First-principles data

According to HSE06, Hf2CAs in P6_3/mmc, no. 194 ((0001) plane strained biaxially by +1%) has a computed band gap of 0.0 eV.

According to r2SCAN+rVV10, B6S in Pbcm, no. 57 has a computed band gap of 3.1 eV.

According to HSE06, Zr3Ge in Pm-3m, no. 221 has a computed band gap of 0.0 eV. As measured, Zr3Ge (tP32 (Ti3P), P42/n) has a band gap of 0 eV (a metal, no gap).

According to HSE06, NiCuO2 in Pmmm, no. 47 (uniaxially strained by -0.5% along [010]) has a computed band gap of 0.0 eV. As measured, NiCuO2 (phase not stated) has a band gap of 2.4 eV (sol-gel film on p-Si).

According to HSE06, CsPOS2 in Immm, no. 71 has a computed band gap of 4.1 eV.

At the LDA level, ZnMg4S2Se3 in Imm2, no. 44 ((001) plane strained biaxially by +0.75%) shows a computed band gap of 2.2 eV.

At the HSE06 level, WCrCl2F4 in C2/m, no. 12 (remark: doubtful) shows a computed band gap of 1.1 eV.

At the HSE06 level, the (11-20) surface of ZnCaPH in P6_3mc, no. 186 (d_slab = 4.0 Å) shows a computed band gap of 3.0 eV.

At the HSE06 level, LaIn3S6 in P21/m shows a computed band gap of 2.0 eV.

According to r2SCAN+D3(BJ), C4Br6 in C2/m, no. 12 has a computed band gap of 3.4 eV.

At the PBEsol+SOC level, CuMoFr2I6 in Fm-3m, no. 225 (external pressure of 1.5 GPa) (remark: not the ground state) shows a computed band gap of 0.0 eV.

At the HSE06 level, SnGa2MgO6 in R3, no. 146 shows a computed band gap of 4.3 eV.

At the HSE06 level, PuLi2Cs3Cl9 in P-3m1, no. 164 shows a computed band gap of 2.0 eV.

According to LDA, PtSnS2Te2 in P3m1, no. 156 ((0001) plane strained biaxially by -1%) has a computed band gap of 0.0 eV.

According to HSE06, RuAsP3 in Pc, no. 7 has a computed band gap of 1.2 eV.

According to LDA, half-Heusler NiMnSb in F-43m (+0.75% biaxial strain in the (001) plane) has a computed band gap of 0.0 eV. Measurements on unstrained NiMnSb (C1_b half-Heusler, F-43m) find a band gap of 0 eV (metallic, no gap).

At the r2SCAN+SOC level, AlPtAuMg in F-43m, no. 216 shows a computed band gap of 0.0 eV.

According to HISS, an atomically thin sheet of Al2Mg2S2Se3 in P-3m1, no. 164 (2 ML) has a computed band gap of 2.8 eV.

At the HSE06 level, CdCsH in Cmcm, no. 63 shows a computed band gap of 0.0 eV.

According to HSE06, SrRbBr3 in R-3, no. 148 has a computed band gap of 5.8 eV.

At the HISS level, the (110) surface of antifluorite rubidium(I) oxide (d_slab = 19.0 Å) shows a computed band gap of 2.2 eV.

At the optB88-vdW level, In3Ga3P5As in P3m1 (+2% uniaxial strain along [1-100], other dimensions held) shows a computed band gap of 0.4 eV.

According to HSE06, Cu3VP4O16 in Pm, no. 6 has a computed band gap of 0.6 eV.

According to SCAN+rVV10, dititanium nitride in R-3m, no. 166 (external pressure of 8 GPa) has a computed band gap of 0.0 eV.